Calculated properties

K$_{5}$AgBr$_{6}$ (space group C2/m) was studied in r²SCAN+rVV10, where its ΔE$_{hull}$ equals 27 meV per atom, its E$_{coh}$ per atom equals 3.08 eV/atom and its ρ equals 3.32 g/cc.
Within r2SCAN meta-GGA, Ag$_{4}$Au$_{4}$Sn (space group I4/mmm) is found to have a CIE L* of 89, an a* coordinate in CIELAB color space of 0.00, a CIE b* of 11 and a C* of 11.
Within r2SCAN meta-GGA, NaTaTeO$_{6}$ (space group P-31c) is found to have an abs(C$_{Q}$) for Ta of 1380 MHz, a highest Ta NQR frequency of 296 MHz, an EFG V$_{zz}$ (Te) of 1.20 ×10²¹ V/m², a Te-site field-gradient asymmetry parameter of 0.00, an EFG V$_{zz}$ (O) of 9.25 ×10²¹ V/m² and an O-site field-gradient asymmetry parameter of 0.23.
Ba3Fe3O6(AsO4) (space group P213) was studied in r²SCAN+U, where its mean atomic volume equals 18.4 Å³ per atom.
ordered W$_{0.75}$Mo$_{0.25}$O$_{3}$ (space group I4mm) ((110) biaxial strain, ε = -1%) was studied in DFT (PBEsol), where its mean atomic volume equals 13.8 Å³ per atom.
Within r²SCAN + spin-orbit coupling, negative charge carriers (e⁻) in α-La$_{2}$S$_{3}$ is found to have a maximum power factor per unit relaxation time (PF/τ) at 300 K of 2.9 ×10¹⁰ W/(m K² s), a maximum power factor per unit relaxation time (PF/τ) at 600 K of 7.5 ×10¹⁰ W/(m K² s) and a maximum power factor per unit relaxation time (PF/τ) at 900 K of 13 ×10¹⁰ W/(m K² s).
Within r²SCAN+rVV10, Tb$_{2}$TeS$_{2}$ (space group Immm) is found to have an electron effective mass m$_{n}$* (density of states) of 0.57 m₀, an effective DOS N$_{c}$ (T = 300 K) of 1.1e+19 cm⁻³, an energy separation to the next conduction band of 0.49 eV, an effective mass (holes) of 0.49 m₀, a hole density-of-states effective mass of 0.67 m₀ and a valence band effective density of states N$_{v}$ at 300 K of 1.4e+19 cm⁻³.
Within r²SCAN+rVV10 shifted to the HSE06 gap, C22H36CuN6O12 (space group P-1) is found to have a real part of the refractive index at 589 nm with the electric field 30° off the a axis of 1.51, a n(589 nm) at 27° from c of 1.68 and a n(589 nm) at 40° from the b axis of 1.78.
the cubic V$_{3}$Sn(110)/cubic AlAs(110) interface was studied in r²SCAN+rVV10 (remark: this method failed a lab check: work of separation), where its work of separation equals 3.44 J/m².
BaCuAs$_{2}$ (space group Cmcm) was studied in r2SCAN meta-GGA, where its imaginary part of the interband dielectric function at 0.5 eV equals 39, its imaginary part of the interband dielectric function at 0.75 eV equals 17, its imaginary part of the interband dielectric function at 1 eV equals 7.8, its imaginary part of the interband dielectric function at 1.25 eV equals 6.9, its imaginary part of the interband dielectric function at 1.5 eV equals 6.5 and its imaginary part of the interband dielectric function at 2 eV equals 7.7.
Within HSE06 hybrid DFT, YSbS3 (space group P21/m) is found to have a high-frequency dielectric constant of 8.65, a RI of 2.94, an optical anisotropy Δn of 0.360, a reflectivity below the band gap of 0.243 and an optical polarizability of 19.7 Å³ per formula unit.
CrSbSe2 (space group R-3m) was studied in r2SCAN meta-GGA, where its net spin moment equals 0.00 μB/atom.
IrPdGe (100) (space group P4/nmm) (9.6 Å thick) was studied in DFT (PBEsol), where its surface energy γ equals 1.60 J/m².
Within r2SCAN meta-GGA, Mg$_{2}$AgAu$_{3}$ (space group P4/mmm) is found to have a Drude plasma frequency of 7.87 eV, an rms Fermi velocity ⟨v_F²⟩^(1/2) of 12.6 ×10⁵ m/s, a ρλ of 10.3 ×10⁻¹⁶ Ω m², a minimum plasma frequency of 7.75 eV, a Drude plasma energy (maximum over directions) of 8.12 eV and a ρλ along the most favorable axis of 10.3 ×10⁻¹⁶ Ω m².
Sm2TiO5 (space group Pnma) was studied in r2SCAN meta-GGA, where its rms atomic displacement of samarium per Cartesian direction at 298 K equals 0.065 Å, its rms atomic displacement of titanium per Cartesian direction at 298 K equals 0.062 Å and its rms atomic displacement of oxygen per Cartesian direction at 298 K equals 0.080 Å.
Within r²SCAN+rVV10, Cs3Tl2Br7 (space group I4/mmm) is found to have a luminous transmittance of a 10 nm thick film of 83 %, a hyperbolic spectral bandwidth Δ(ħω) of 0.40 eV and a ⟨ε$_{2}$^inter⟩ (800–2500 nm) of 1.3.
In$_{2}$Ga$_{3}$As$_{3}$S$_{3}$ (space group Pmm2) (300 K) was studied in r²SCAN+rVV10, where its frequency ω at which the normalized cumulative κ$_{L}$ of 100 nm grains reaches 50% equals 60 cm^-1 and its frequency ω at which the normalized cumulative κ$_{L}$ of 100 nm grains reaches 90% equals 141 cm^-1.
Within r²SCAN + spin-orbit coupling, hole-type charge carriers in bromargyrite (AgBr) (remark: The undoped crystal's own electrons and holes change the coefficient by 10 μV/K or more up to 10¹⁸ per cm³ at 900 K, and the second set's often at heavier doping and lower temperature too. Those values hang on the gap, and on giving electrons and holes the same relaxation time. r2SCAN usually makes a gap too narrow. HSE06 gives these bands a gap of 1.92 eV) is found to have a Seebeck coefficient at 900 K and a carrier concentration of 1e+18 cm⁻³ of 820 uV/K, a Seebeck coefficient at 900 K and a carrier concentration of 1e+19 cm⁻³ of 633 uV/K, a Seebeck coefficient at 900 K and a carrier concentration of 1e+20 cm⁻³ of 436 uV/K and a Seebeck coefficient at 900 K and a carrier concentration of 1e+21 cm⁻³ of 242 uV/K.
Within AM05, CsO2F2 (space group C2/m) (on the lattice of RbO2F2) (remark: doubtful: it relaxed to a cell whose proportions differ from the given one's by over 8%) is found to have a theoretical bandgap energy of 0.00 eV.
A complex of an Al dopant on a Si site and the H interstitial in α-quartz SiO$_{2}$ was studied in HSE06 hybrid DFT (remark: Al_Si–H_i(-2) is lower with its parts further apart), where its metastable (−1/−2) charge transition level above the VBM equals 5.83 eV and its metastable (−1/−2) charge transition level below the CBM equals 1.96 eV.
Sc$_{3}$NiAl$_{3}$Sn$_{2}$ (space group P-62m) was studied in r2SCAN meta-GGA, where its CIE L* equals 74, its a* coordinate in CIELAB color space equals 1, its CIE b* equals -1 and its C* equals 2.
SrInAl (space group C2/m) was studied in r2SCAN meta-GGA, where its C$_{44}$ equals 31.8 GPa, its C$_{55}$ equals 23.4 GPa, its C$_{66}$ equals 36.2 GPa, its C$_{15}$ equals -3.7 GPa, its C$_{25}$ equals 7.5 GPa and its C$_{35}$ equals -1.7 GPa.
A Cl dopant on an O site in Mg$_{2}$(BO$_{3}$)F (space group Pnma) (Wyckoff position 4c at (0.03, 0.25, 0.86)) was studied in r²SCAN with HSE06 band edges, where its ZPL (h⁺ capture at q = -1) equals 4.53 eV, its relaxation energy E$_{rel}$ (hole capture, initial charge -1) equals 2.24 eV, its ⟨ħω⟩ (h⁺ capture, initial q = -1) equals 99 meV, its S (Huang–Rhys, lower bound) for h⁺ capture at q = -1 equals 22.7, its classical barrier height E$_{b}$ for nonradiative h⁺ capture at q = -1 equals 0.58 eV and its vertical emission energy for radiative hole capture by the -1 state equals 2.28 eV.
Cs$_{2}$ZnPH (space group P2$_{1}$/m) was studied in HSE06 hybrid DFT, where its theoretical smallest direct gap equals 2.29 eV and its theoretical SOC-corrected band gap equals 2.28 eV.
Ta8Pt (space group I4/mmm) was studied in r2SCAN meta-GGA, where its DOS at E$_{F}$ with SOC equals 0.68 per eV per atom and its spin-orbit-corrected cohesive energy E$_{coh}$ equals 7.47 eV/atom.
Ba$_{5}$Pd$_{2}$Ag (space group I4/mcm) was studied in r2SCAN meta-GGA, where its shear modulus equals 8.1 GPa, its elastic modulus equals 21.6 GPa, its Poisson ratio (ν) equals 0.33, its ρ equals 5.57 g/cc, its bulk modulus −V(∂P/∂V) equals 21.2 GPa and its Ranganathan–Ostoja-Starzewski anisotropy index equals 0.31.
L12 ScPd$_{3}$ (space group Pm-3m) was studied in r2SCAN meta-GGA, where its ħω_ph at 50% of cumulative ρ(77 K) equals 13 meV.
MgGa$_{2}$HfO$_{6}$ (space group R3) (uniaxially strained by +3% along [0001], zero transverse strain) was studied in DFT (PBEsol), where its energy relative to the unstrained structure equals 7.256 meV per atom and its uniaxial tensile stress (negative in compression) equals 7.607 GPa.
Re$_{4}$NiOs$_{5}$ (space group Amm2) was studied in r2SCAN meta-GGA, where its mean atomic volume equals 13.9 Å³ per atom.
BaPb$_{2}$N$_{2}$ (space group P-3m1) (constrained to the BaCd$_{2}$N$_{2}$ lattice) was studied in BEEF-vdW, where its lowest q = 0 optical phonon frequency ν$_{opt}$ (minus sign if imaginary) equals 87.08 cm^-1.
Within HSE06 + spin-orbit coupling, hole-type charge carriers in ZnIn$_{2}$SeS$_{3}$ (space group P2/m) is found to have a maximum power factor per unit relaxation time (PF/τ) at 300 K of 6.1 ×10¹⁰ W/(m K² s), a maximum power factor per unit relaxation time (PF/τ) at 600 K of 18 ×10¹⁰ W/(m K² s) and a maximum power factor per unit relaxation time (PF/τ) at 900 K of 28 ×10¹⁰ W/(m K² s).
PdSeS (space group C2/m) was studied in r2SCAN meta-GGA, where its average Bader volume of Pd equals 18.2 Å³, its average Bader volume of Se equals 23.1 Å³ and its average Bader volume of S equals 20.4 Å³.